Calculated properties

compound  symmetry  theory  adsorption energy of intact N2 (RPBE) [eV]
(001) orthorhombic intermetallic Ho2Ni2Al surface  Immm  RPBE  -0.28